First-principles data

Al3GaN4 in Cm was studied in DFT-LDA, where its volume of the conventional unit cell equals 166.8 Å³ and its number of formula units Z equals 2.
ordered Sn0.375Si0.125Ge0.5C in Fmm2 was studied in HSE06 hybrid DFT, where its volume of the unit cell (64 atoms) equals 834.7 Å³ and its volume per atom equals 13.04 Å³.
Cd7SeTe6 in R3m was studied in r2SCAN meta-GGA, where its conventional cell volume (hexagonal axes, 42 atoms) equals 1441 Å³.
VMnCrAlO6 in R3 was studied in PET-OMat-S (machine-learned potential), where its conventional cell volume (hexagonal axes) equals 305.8 Å³, its number of formula units Z equals 3 and its volume per atom equals 10.19 Å³.
Ta2Ag2C in R-3m was studied in DFT (PBEsol), where its cell volume (hexagonal axes) equals 226.4 Å³ and its number of atoms in the cell equals 15.
Within PET-MAD-S 1.6 (machine-learned potential), CdAt2 in I-42d (remark: doubtful: it relaxed to a cell whose proportions differ from the given one's by over 8%) is found to have a volume of the conventional unit cell of 524.8 Å³ and a number of formula units Z of 4.
Within r2SCAN meta-GGA, Sc3As2Te in C2/m is found to have a unit cell volume (12 atoms) of 265.4 Å³ and a volume per atom of 22.12 Å³.
ordered In0.5Ga0.5 in Cmcm was studied in GAM (remark: doubtful: it relaxed to a cell whose proportions differ from the given one's by over 8%), where its conventional cell volume (8 atoms) equals 186.1 Å³.
AgSn2SbSe4 in Cmmm was studied in HSEsol, where its unit cell volume equals 393.0 Å³ and its number of atoms in the cell equals 16.
Li5Cu2Ni3O10 in P-1 was studied in r2SCAN meta-GGA, where its unit cell volume equals 167.4 Å³ and its number of formula units Z equals 1.
C12H16Cl2CuN4O2 in P-1 was studied in r²SCAN+rVV10, where its cell volume V equals 355.6 Å³, its number of atoms in the cell equals 37 and its volume per atom equals 9.610 Å³.
LaAuGe in P63/mmc was studied in r2SCAN meta-GGA, where its conventional cell volume (Z = 2) equals 143.8 Å³.